VRu3 in P63/mmc was studied in DFT-r2SCAN, where its cell volume (Z = 2) equals 107.5 Å³ and its volume per atom equals 13.44 Å³. NiTeSe5 in P1 was studied in r2SCAN+rVV10, where its cell volume equals 508.4 Å³ and its number of formula units Z equals 3. CsPb7 in R-3m, no. 166 was studied in DFT-r2SCAN, where its cell volume (hexagonal axes, 48 atoms) equals 1795 Å³. hP12-WB2 in P63/mmc was studied in DFT-r2SCAN, where its cell volume equals 109.6 Å³ and its number of atoms in the cell equals 12. Within DFT-r2SCAN, MoW3N4 in Amm2 is found to have a cell volume of 162.7 Å³ and a number of formula units Z of 2. Within AM05, LaCoGe2Si in Fmm2, no. 42 is found to have a cell volume of 349.8 Å³, a number of formula units Z of 4 and a volume per atom of 17.49 Å³. Si6Sn3GeC2 in P3 was studied in DFT-PBEsol, where its cell volume equals 229.6 Å³, its number of formula units Z equals 1 and its volume per atom equals 19.13 Å³. Ta2NiPd3Au2 in C222, no. 21 was studied in DFT-PBEsol, where its cell volume (16 atoms) equals 241.3 Å³. CO2 in Fd-3m was studied in PET-MAD-S 1.6 (machine-learned potential), where its cell volume equals 251.4 Å³ and its number of atoms in the cell equals 24. AlSb2Te2BrCl4 in C2/c, no. 15 was studied in r2SCAN+rVV10, where its cell volume equals 2312 Å³, its number of formula units Z equals 8 and its volume per atom equals 28.90 Å³. Within DFT-r2SCAN, Sb2O5 in C2/c, no. 15 is found to have a cell volume (28 atoms) of 322.5 Å³ and a volume per atom of 11.52 Å³. Within DFT-PBEsol, Mo3N in R-3c is found to have a cell volume (hexagonal axes) of 309.7 Å³ and a number of atoms in the cell of 24. Within DFT-r2SCAN, Ti4Mn2C in Fd-3m is found to have a cell volume of 1568 Å³ and a number of atoms in the cell of 112. 3R-MoS2 was studied in PBE+D3(BJ), where its cell volume (hexagonal axes) equals 154.5 Å³ and its number of formula units Z equals 3. Li10SiP2Se12 in P42mc, no. 105 was studied in r2SCAN+D3(BJ), where its cell volume (Z = 2) equals 1081 Å³ and its volume per atom equals 21.63 Å³. Within DFT-PBEsol, Ti2Ta2Ru5Al in Amm2, no. 38 is found to have a cell volume (20 atoms) of 290.2 Å³. Ru2RhCo3 in P3m1, no. 156 was studied in DFT-r2SCAN, where its cell volume (6 atoms) equals 74.28 Å³ and its volume per atom equals 12.38 Å³. Sr2GaSbP in P21/m, no. 11 was studied in DFT-PBEsol, where its cell volume (10 atoms) equals 291.4 Å³. FePd3B4 in Pm, no. 6 was studied in PET-OMat-S (machine-learned potential), where its cell volume (8 atoms) equals 79.92 Å³. Mg2La2Li2Si3Ge in C2, no. 5 was studied in DFT-r2SCAN, where its cell volume equals 418.5 Å³ and its number of formula units Z equals 2. LiNd4Ge4 in Pnma was studied in DFT-r2SCAN, where its cell volume (36 atoms) equals 904.0 Å³ and its volume per atom equals 25.11 Å³. Within SevenNet-0 (machine-learned potential), ZrNbTiGe2 in Cmmm, no. 65 is found to have a cell volume of 357.3 Å³ and a number of formula units Z of 4. Within PBEsol+U, ZnAlSbSe in R3m is found to have a cell volume (hexagonal axes, Z = 3) of 309.5 Å³ and a volume per atom of 25.79 Å³. zinc blende InSb in F-43m, no. 216 was studied in DFT-PBE, where its cell volume equals 292.2 Å³ and its number of formula units Z equals 4.